{"formula": "α-PdCl2", "xc": "phonons at Γ and the response to a field (r2SCAN+rVV10)", "relative permittivity εr (static, AMSET input)": 5.7, "effective polar-optical-phonon (POP) energy [meV]": 21}
{"formula": "Na2ThSb2 (sodium thorium antimonide)", "sg": "P-3m1, #164", "case": "temperature: 600, carriers: holes, doping: 19", "xc": "phonons at Γ and the response to a field (r2SCAN+rVV10)", "relative permittivity εr (static, AMSET input)": 20.2, "effective polar-optical-phonon (POP) energy [meV]": 20}
{"formula": "LiSrN (lithium strontium nitride)", "sg": "P4_2/mmc, #131", "case": "temperature: 300, bands: hse06, carriers: holes, doping: 19", "xc": "phonons at Γ and the response to a field (r2SCAN+rVV10)", "relative permittivity εr (static, AMSET input)": 12.3, "effective polar-optical-phonon (POP) energy [meV]": 53}
{"formula": "GaSi6SCl", "sg": "P3m1", "case": "temperature: 300, bands: hse06, carriers: electrons, doping: 19", "xc": "phonons at Γ and the response to a field (r2SCAN+rVV10)", "relative permittivity εr (static, AMSET input)": 9.1, "effective polar-optical-phonon (POP) energy [meV]": 30}
{"formula": "YBiBr6 (yttrium bismuth bromide)", "sg": "R3, #146", "case": "temperature: 300, bands: hse06, carriers: holes, doping: 19", "xc": "phonons at Γ and the response to a field (r2SCAN+rVV10)", "relative permittivity εr (static, AMSET input)": 8.2, "effective polar-optical-phonon (POP) energy [meV]": 22}
{"formula": "NaAsTe2", "sg": "R-3m", "case": "temperature: 300, carriers: holes, doping: 19", "xc": "phonons at Γ and the response to a field (r2SCAN+rVV10)", "relative permittivity εr (static, AMSET input)": 93.2, "effective polar-optical-phonon (POP) energy [meV]": 22}
{"formula": "AgI-IV", "xc": "phonons at Γ and the response to a field (r2SCAN+rVV10)", "relative permittivity εr (static, AMSET input)": 8.3, "effective polar-optical-phonon (POP) energy [meV]": 12}
{"formula": "AlGeSbTe", "sg": "P3m1, #156", "case": "temperature: 300, bands: hse06, carriers: holes, doping: 19", "xc": "phonons at Γ and the response to a field (r2SCAN)", "relative permittivity εr (static, AMSET input)": 9.9, "effective polar-optical-phonon (POP) energy [meV]": 33}
{"formula": "Sc4C3 (scandium carbide)", "sg": "I-43d, #220", "case": "temperature: 600, bands: hse06, carriers: electrons, doping: 19", "xc": "phonons at Γ and the response to a field (r2SCAN)", "relative permittivity εr (static, AMSET input)": 52.0, "effective polar-optical-phonon (POP) energy [meV]": 56}